First-principles data

W3Nb (Pm-3n) by MS-B86bl -> unit-cell volume 132.5 Å³, number of atoms in the cell 8
La2RhAuZn (P21/m) by r²SCAN -> unit-cell volume 240.4 Å³, number of atoms in the cell 10
RbTiO(AsO4) (Pna21) by HSE06 -> unit-cell volume (Z = 8) 959.4 Å³
Bi17W3O33 (P1) by r2SCAN+U -> unit-cell volume (Z = 1) 853.8 Å³